First-principles data

BiF₆KSr [Cmcm, no. 63] (element: F, temperature: 800, vacancies: 0) was studied in PET-MAD corrected by r²SCAN, by classical dynamics, where its log₁₀ F tracer diffusivity (or upper bound) in the defect-free crystal at 800 K from MD with a DFT-corrected potential equals -5.24 cm²/s, its base-10 logarithm of the partial ionic conductivity of fluorine at 800 K with no defects introduced (value or upper bound) equals -0.14 log₁₀ of S/cm and its activation energy for F diffusion in the perfect crystal from MD with a DFT-corrected potential equals 0.34 eV.

BiCs₂F₆Rb [P2₁/c, no. 14] (element: F, temperature: 800, vacancies: 0) was studied in PET-MAD corrected by r²SCAN, by classical dynamics (remark: an upper limit), where its log₁₀ F tracer diffusivity (or upper bound) in the defect-free crystal at 800 K from MD with a DFT-corrected potential equals -7.33 cm²/s and its base-10 logarithm of the partial ionic conductivity of fluorine at 800 K with no defects introduced (value or upper bound) equals -2.58 log₁₀ of S/cm.